Simulation summary

With PBEsol, we obtain for Sn2Ca2SbP (P4mm) a volume of the unit cell of 167.0 Å³ and a number of atoms in the cell of 6.
Calculations on CdP2 (Pna21) with PBEsol yield a volume of the unit cell of 273.4 Å³, a number of formula units Z of 4 and a volume per atom of 22.78 Å³.
With r2SCAN, we obtain for Ge3Pb5 (R3m) a volume of the unit cell (hexagonal axes, Z = 3) of 824.0 Å³ and a volume per atom of 34.33 Å³.
Calculations on CuMn2B2 (P4/mbm) with r2SCAN yield a volume of the unit cell (10 atoms) of 93.60 Å³.
Calculations on V3CoS6 (P6322) with r2SCAN yield a volume of the unit cell (20 atoms) of 313.6 Å³ and a volume per atom of 15.68 Å³.
Calculations on SrAg2InGe (Imm2) with PET-OMat-S (machine-learned potential) yield a volume of the unit cell of 240.5 Å³, a number of formula units Z of 2 and a volume per atom of 24.05 Å³.
Calculations on orthorhombic ZnGeN2 with PET-OMAD-S (machine-learned potential) yield a volume of the unit cell (16 atoms) of 181.1 Å³ and a volume per atom of 11.32 Å³.
Calculations on Zr2S3 (C2/m) with r2SCAN yield a volume of the unit cell of 410.5 Å³ and a number of atoms in the cell of 20.
Calculations on ordered Mg0.5Zn0.5O (R3m) with rigid-ion Morse (force field) yield a volume of the unit cell (hexagonal axes, 12 atoms) of 142.6 Å³.
Calculations on ordered In0.25Ga0.75P (R3m) with LDA yield a volume of the unit cell (hexagonal axes, 24 atoms) of 503.3 Å³.
With r2SCAN, we obtain for Pr6O7Se2 (P31m) a volume of the unit cell of 297.1 Å³ and a number of formula units Z of 1.
Calculations on Ge2O3 (R-3) with r2SCAN+rVV10 yield a volume of the unit cell (hexagonal axes, 30 atoms) of 396.5 Å³ and a volume per atom of 13.22 Å³.